Computed values

At the r²SCAN shifted to the HSE06 gap level, AgBa$_{2}$NaH$_{6}$ (space group Fm$\bar{3}$m) shows a refractive index at long wavelengths of 2.32, an electronic permittivity of 5.39, a refractive index at 589 nm of 2.67, an onset of direct absorption at 1 per μm of 1.95 eV, a calculated onset above band gap of 0.10 eV and an onset of direct absorption at 10 per μm of 2.86 eV. At the r²SCAN+rVV10 shifted to the HSE06 gap level, GaBa$_{2}$LiSe$_{4}$ (space group P2$_{1}$/m) shows a refractive index at long wavelengths of 2.31, an electronic permittivity of 5.35, a refractive index at 589 nm of 2.44, a birefringence at long wavelengths of 0.046, a birefringence at 589 nm of 0.038 and a Abbe number of 13.